{"formula": "SrCuNb2O6F", "sg": "I-4m2", "xc": "HSE06 with spin–orbit coupling", "thermopower S (undoped, a direction, 900 K) [μV/K]": -720}
{"formula": "BaSi", "sg": "Cmcm", "xc": "r2SCAN with spin–orbit coupling", "remark": "The undoped crystal's own electrons and holes change the coefficient by 10 μV/K or more up to 10²⁰ per cm³ at 300 K, up to 10²⁰ at 600 K and up to 10²¹ at 900 K, and the second set's often at heavier doping and lower temperature too. Those values, of which some even have their sign reversed, hang on the overlap, and on giving electrons and holes the same relaxation time. r2SCAN can close a real gap. HSE06 gives these bands no gap", "undoped thermopower at 300 K with ∇T along c [μV/K]": 3, "undoped thermopower at 600 K with ∇T along c [μV/K]": 11, "undoped thermopower at 900 K with ∇T along c [μV/K]": 13}
{"formula": "barium strontium gallium arsenide (Ba2SrGa2As4)", "sg": "C2/m", "xc": "r2SCAN with spin–orbit coupling", "remark": "The undoped crystal's own electrons and holes change the coefficient by 10 μV/K or more up to 10¹⁹ per cm³ at 300 K, up to 10²⁰ at 600 K and up to 10²⁰ at 900 K, and the second set's often at heavier doping and lower temperature too. Those values, of which some even have their sign reversed, hang on the gap, and on giving electrons and holes the same relaxation time. r2SCAN usually makes a gap too narrow. HSE06 gives these bands a gap of 0.44 eV", "Seebeck coefficient along the maximum-conductivity direction at zero doping and T = 300 K [μV/K]": -374, "Seebeck coefficient along the maximum-conductivity direction at zero doping and T = 600 K [μV/K]": -239, "Seebeck coefficient along the maximum-conductivity direction at zero doping and T = 900 K [μV/K]": -187, "Seebeck coefficient α without doping (second most conductive axis, T = 300 K) [μV/K]": 244, "Seebeck coefficient α without doping (second most conductive axis, T = 600 K) [μV/K]": 233, "Seebeck coefficient α without doping (second most conductive axis, T = 900 K) [μV/K]": 228}
{"formula": "ZrSiTe", "sg": "P4/nmm", "xc": "r2SCAN with spin–orbit coupling", "remark": "The undoped crystal's own electrons and holes change the coefficient by 10 μV/K or more up to 10²¹ per cm³ at 300 K, up to 10²¹ at 600 K and up to 10²¹ at 900 K, and the second set's often at heavier doping and lower temperature too. Those values, of which some even have their sign reversed, hang on the overlap, and on giving electrons and holes the same relaxation time. r2SCAN can close a real gap. HSE06 gives these bands no gap", "intrinsic Seebeck coefficient at 900 K [μV/K]": -8}
{"formula": "copper tin telluride (Cu2SnTe3)", "sg": "Imm2", "xc": "r2SCAN with spin–orbit coupling", "remark": "The undoped crystal's own electrons and holes change the coefficient by 10 μV/K or more up to 10²⁰ per cm³ at 300 K, up to 10²⁰ at 600 K and up to 10²¹ at 900 K, and the second set's often at heavier doping and lower temperature too. Those values, of which some even have their sign reversed, hang on the overlap, and on giving electrons and holes the same relaxation time. r2SCAN can close a real gap. HSE06 gives these bands no gap", "thermopower S (undoped, a direction, 300 K) [μV/K]": 0, "thermopower S (undoped, a direction, 600 K) [μV/K]": -5, "thermopower S (undoped, a direction, 900 K) [μV/K]": -9, "intrinsic Seebeck coefficient along the b axis at 300 K [μV/K]": -11, "intrinsic Seebeck coefficient along the b axis at 600 K [μV/K]": -35, "intrinsic Seebeck coefficient along the b axis at 900 K [μV/K]": -57}
{"formula": "magnesium zinc phosphide (Mg2ZnP2)", "sg": "P3m1", "xc": "r2SCAN with spin–orbit coupling", "thermopower S (undoped, a direction, 900 K) [μV/K]": -556, "undoped thermopower at 900 K with ∇T along c [μV/K]": -91}
{"formula": "AsP3", "sg": "Cm", "xc": "HSE06 with spin–orbit coupling", "intrinsic S at T = 300 K along the principal axis with the smallest σ [μV/K]": -954, "intrinsic S at T = 600 K along the principal axis with the smallest σ [μV/K]": -558, "intrinsic S at T = 900 K along the principal axis with the smallest σ [μV/K]": -418}
{"formula": "Sb4Se3S3", "sg": "Pmc2_1", "xc": "r2SCAN with spin–orbit coupling", "remark": "The undoped crystal's own electrons and holes change the coefficient by 10 μV/K or more up to 10¹⁸ per cm³ at 900 K, and the second set's often at heavier doping and lower temperature too. Those values hang on the gap, and on giving electrons and holes the same relaxation time. r2SCAN usually makes a gap too narrow. HSE06 gives these bands a gap of 1.40 eV", "thermopower S (undoped, a direction, 600 K) [μV/K]": -741, "thermopower S (undoped, a direction, 900 K) [μV/K]": -500, "intrinsic Seebeck coefficient along the b axis at 600 K [μV/K]": 5, "intrinsic Seebeck coefficient along the b axis at 900 K [μV/K]": -24, "undoped thermopower at 600 K with ∇T along c [μV/K]": 116, "undoped thermopower at 900 K with ∇T along c [μV/K]": 59}
{"formula": "Tl2Au2P2Se6", "sg": "C2/m", "xc": "HSE06 with spin–orbit coupling", "intrinsic Seebeck coefficient at 900 K [μV/K]": -492}
{"formula": "platinum thallium arsenide (Pt5TlAs)", "sg": "P4/mmm", "xc": "r2SCAN with spin–orbit coupling", "remark": "The undoped crystal's own electrons and holes change the coefficient by 10 μV/K or more up to 10²⁰ per cm³ at 300 K, up to 10²¹ at 600 K and up to 10²¹ at 900 K, and the second set's often at heavier doping and lower temperature too. Those values, of which some even have their sign reversed, hang on the overlap, and on giving electrons and holes the same relaxation time. r2SCAN can close a real gap. HSE06 gives these bands no gap", "intrinsic Seebeck coefficient at 300 K [μV/K]": -2, "intrinsic Seebeck coefficient at 600 K [μV/K]": -4, "intrinsic Seebeck coefficient at 900 K [μV/K]": -8}
{"formula": "InGeS3", "sg": "C2/m", "xc": "r2SCAN with spin–orbit coupling", "remark": "The undoped crystal's own electrons and holes change the coefficient by 10 μV/K or more up to 10¹⁹ per cm³ at 900 K, and the second set's often at heavier doping and lower temperature too. Those values hang on the gap, and on giving electrons and holes the same relaxation time. r2SCAN usually makes a gap too narrow. HSE06 gives these bands a gap of 1.41 eV", "intrinsic Seebeck coefficient at 600 K [μV/K]": -517, "intrinsic Seebeck coefficient at 900 K [μV/K]": -384}
{"formula": "scandium iridium carbide (Sc3IrC4)", "sg": "C2/m", "xc": "r2SCAN with spin–orbit coupling", "remark": "The undoped crystal's own electrons and holes change the coefficient by 10 μV/K or more up to 10²¹ per cm³ at 300 K, up to 10²¹ at 600 K and up to 10²¹ at 900 K, and the second set's often at heavier doping and lower temperature too. Those values hang on the overlap, and on giving electrons and holes the same relaxation time. r2SCAN can close a real gap", "intrinsic Seebeck coefficient at 300 K [μV/K]": 26, "intrinsic Seebeck coefficient at 600 K [μV/K]": 20, "intrinsic Seebeck coefficient at 900 K [μV/K]": 18}